{"compound": "BaMgAl₃", "space_group": "F222", "method": "PBEsol", "conventional cell volume (20 atoms) [Å³]": 488.6}
{"compound": "PdSi", "space_group": "P213", "method": "PBEsol", "conventional cell volume (Z = 4) [Å³]": 112.7, "volume per atom [Å³]": 14.08}
{"compound": "Ba₂ZrSnO₆", "space_group": "Fm3̄m", "method": "SevenNet-l3i5 (machine-learned potential)", "conventional cell volume (40 atoms) [Å³]": 600.1, "volume per atom [Å³]": 15.00}
{"compound": "Cu₂HgGeSe₃S", "space_group": "Cm", "method": "r2SCAN", "conventional cell volume [Å³]": 357.4, "number of formula units Z": 2, "volume per atom [Å³]": 22.34}
{"compound": "ordered Ta₁.₅Nb₀.₅Ni", "space_group": "Fd3̄m", "method": "r2SCAN", "conventional cell volume [Å³]": 1496, "number of atoms in the cell": 96}
{"compound": "CdZnTe₂", "space_group": "Cm", "method": "PET-OMat-S (machine-learned potential)", "conventional cell volume [Å³]": 524.5, "number of formula units Z": 4}
{"compound": "HfV2S2Se3Te", "space_group": "Cm", "method": "rVV10", "conventional cell volume [Å³]": 403.7, "number of atoms in the cell": 18, "volume per atom [Å³]": 22.43}
{"compound": "CsAlS₂", "space_group": "C2/c", "method": "r2SCAN+rVV10", "conventional cell volume [Å³]": 481.0, "number of atoms in the cell": 16}
{"compound": "AgAlSnSe₄", "space_group": "Imma", "method": "r2SCAN", "conventional cell volume (Z = 4) [Å³]": 674.8}
{"compound": "TaV₂C", "space_group": "Cmcm", "method": "PBEsol", "conventional cell volume (16 atoms) [Å³]": 185.1}
{"compound": "Mn₅Ni", "space_group": "P6̄2m", "method": "SevenNet-l3i5 (machine-learned potential)", "conventional cell volume [Å³]": 66.07, "number of atoms in the cell": 6}
{"compound": "AgBi", "space_group": "Fm3̄m", "method": "MACE-MPA-0 (machine-learned potential)", "conventional cell volume [Å³]": 212.8, "number of atoms in the cell": 8, "volume per atom [Å³]": 26.61}
{"compound": "ordered Rb₁.₅Li₀.₅USe₃", "space_group": "C2/m", "method": "r2SCAN+rVV10", "conventional cell volume [Å³]": 727.9, "number of atoms in the cell": 24}
{"compound": "YIn₅Bi₂O₁₄", "space_group": "C2/m", "method": "r2SCAN", "conventional cell volume [Å³]": 569.2, "number of atoms in the cell": 44}
{"compound": "AsNbO₄", "space_group": "P1̄", "method": "MACE-MPA-0 (machine-learned potential)", "conventional cell volume [Å³]": 345.6, "number of formula units Z": 4}
{"compound": "In3NpF7", "space_group": "Cm", "method": "r2SCAN", "conventional cell volume [Å³]": 457.2, "number of atoms in the cell": 22}